Q: What does r2SCAN+rVV10 shifted to the HSE06 gap give for Tl2UOF5 (I4mm)?
A: The onset of direct absorption at 1 per μm is 4.30 eV, the computed onset above band gap is 0.43 eV, the onset of direct absorption at 10 per μm is 6.44 eV, the direct absorption at 589 nm is 0.00 per μm and the efficiency of an ideal solar cell 0.5 μm thick by direct absorption is 0.0 %.

Q: What does DFT-r2SCAN give for PtSiSb (Pbca, No. 61)?
A: The rms displacement at 298 K (Pt, a) is 0.059 Å, the rms displacement at 298 K (Pt, b) is 0.060 Å, the rms displacement at 298 K (Pt, c) is 0.058 Å, the rms displacement at 298 K (Si, a) is 0.068 Å, the rms displacement at 298 K (Si, b) is 0.069 Å and the rms displacement at 298 K (Si, c) is 0.075 Å.

Q: What does DFT-r2SCAN give for the (100) Ca3Cu4Si4 surface (Immm, No. 71)?
A: The surface energy is 1.00 J/m².

Task: estimate the r2SCAN shifted to the HSE06 gap result for NaHgF4 (C2/m, No. 12).
Answer: computed onset above band gap 0.19 eV, onset of direct absorption at 10 per μm 2.32 eV, direct absorption at 589 nm 0.00 per μm and efficiency of an ideal solar cell 0.5 μm thick by direct absorption 6.1 %

Q: What does r2SCAN+SOC give for Ag2CdSiTe3S (Cm, No. 8) (remark: The undoped crystal's own electrons and holes change the coefficient by 10 μV/K or more up to 10¹⁹ per cm³ at 900 K, and the second set's often at heavier doping and lower temperature too. Those values hang on the gap, and on giving electrons and holes the same relaxation time. r2SCAN usually makes a gap too narrow. HSE06 gives these bands a gap of 1.13 eV)?
A: The undoped Seebeck coefficient with scattering by density of states (600 K) is -580 μV/K and the undoped Seebeck coefficient with scattering by density of states (900 K) is -382 μV/K.

Task: estimate the DFT-r2SCAN result for the (010) surface of Bi4MnS7 (C2/m) (ending in Bi4MnS7 over Bi4MnS7).
Answer: computed gap at face 1.08 eV

Task: estimate the HSE06+D3 result for a zirconium atom occupying a tin lattice site (Zr_Sn) (6-fold site) in Sn3O4 (P2_1/c, No. 14) (dopant: Zr, 8.33%).
Answer: lattice constant a 8.157 Å, lattice constant b 4.866 Å, lattice constant c 5.789 Å, mean distance from the doped site to its 6 nearest neighbours 2.097 Å and change in volume per atom 0.825 %

Q: What does r2SCAN+rVV10 give for C4H12ORe (C2/c, No. 15)?
A: The quadrupole coupling size (O) is 0.526 MHz and the highest NQR line (O) is 0.158 MHz.

Task: estimate the DFT-r2SCAN result for the arsenic–bismuth complex (As_Ge–Bi_Ge) in diamond-cubic Ge (Fd-3m, No. 227).
Answer: transition level above valence band (+2/0) 0.14 eV

Q: What does DFT-HSE06 give for the (100) Zr3W3N4 surface (C2, No. 5) (slab thickness = 7.8 Å)?
A: The computed band gap is 0.00 eV.

Task: estimate the DFT-PBEsol result for MnGaSi (Pnma, No. 62).
Answer: bulk modulus 187 GPa

Task: estimate the DFT-r2SCAN result for ScGaAl2 (P4/mmm, No. 123).
Answer: electrons per atom (filled shells, Sc 3d) 2.2, band centre from the Fermi level (filled shells, Sc 3d) -2.24 eV, electrons per atom (filled shells, Ga 4s) 1.1, band centre from the Fermi level (filled shells, Ga 4s) -6.92 eV, electrons per atom (filled shells, Ga 4p) 2.3 and band centre from the Fermi level (filled shells, Ga 4p) -3.68 eV

Q: What does SevenNet-0 (machine-learned potential) give for Ca2Y2O4IBr (P4mm, No. 99)?
A: The lowest optical phonon at the zone centre (negative if imaginary) is -37.27 cm⁻¹.

Task: estimate the r2SCAN with HSE06 band edges result for O vacancy in CaGeO3 wollastonite (P-1) (site 2i at 0.26 0.32 0.27) (remark: further charges may be stable).
Answer: transition level above valence band (+2/0) 1.49 eV and transition level below conduction band (+2/0) 3.93 eV

Task: estimate the DFT-r2SCAN result for Zr4CN3 (R-3m, No. 166).
Answer: states at the Fermi level 0.29 per eV per atom

Task: estimate the r2SCAN+rVV10 result for C4H10N4O6 (P2_1/c, No. 14).
Answer: mean Bader basin volume (C) 4.0 Å³, mean Bader basin volume (H) 2.5 Å³, mean Bader basin volume (O) 15.5 Å³ and mean Bader basin volume (N) 16.4 Å³

Task: estimate the r2SCAN+rVV10 shifted to the HSE06 gap result for Cs2RbRhO2 (Pnnm, No. 58).
Answer: refractive index at 589 nm (along a) 2.14, refractive index at 589 nm (along b) 2.28 and refractive index at 589 nm (along c) 2.26

Task: estimate the r2SCAN shifted to the HSE06 gap+SOC result for CsTl3Br4 (Cmmm, No. 65).
Answer: refractive index at 589 nm (along a) 2.16, refractive index at 589 nm (along b) 2.17 and refractive index at 589 nm (along c) 2.17

Q: What does DFT-r2SCAN give for Pd2Ga2O7 (C2/m, No. 12)?
A: The energy of formation is -1.18 eV per atom.

Q: What does r2SCAN with HSE06 band edges give for a tellurium self-interstitial (Te_i) in Ge(TeO3)2 (P2_1/c, No. 14) (defect formation energy minimized over growth conditions) (remark: further charges may be stable)?
A: The formation energy with Fermi level at valence band top (charge +4) is -4.42 eV, the formation energy with Fermi level at valence band top (charge +3) is -3.22 eV, the formation energy with Fermi level at valence band top (charge +2) is -2.43 eV, the formation energy with Fermi level at valence band top (charge +1) is 0.11 eV, the formation energy with Fermi level at valence band top (charge 0) is 2.76 eV and the formation energy with Fermi level at valence band top (charge -1) is 7.77 eV.

Task: estimate the DFT-PBEsol result for CoZrF6 (R-3, No. 148) (under an applied pressure of 3 GPa).
Answer: net moment 0.38 μB per atom

Q: What does DFT-r2SCAN give for Sc2RuIn2 (I4/mmm, No. 139)?
A: The resistivity times mean free path along worst axis is 23.0 ×10⁻¹⁶ Ω m².

Q: What does r2SCAN+U give for TiV3O8 (Cc, No. 9)?
A: The electrons per atom (filled shells, Ti 3d) is 1.9, the band centre from the valence band top (filled shells, Ti 3d) is -4.82 eV, the electrons per atom (filled shells, V 3d) is 2.9, the band centre from the valence band top (filled shells, V 3d) is -4.11 eV, the electrons per atom (filled shells, O 2p) is 4.9 and the band centre from the valence band top (filled shells, O 2p) is -4.44 eV.

Q: What does DFT-PBEsol give for Mg2HgZnTe2Se2 (Pmm2)?
A: The volume is 28.9 Å³ per atom.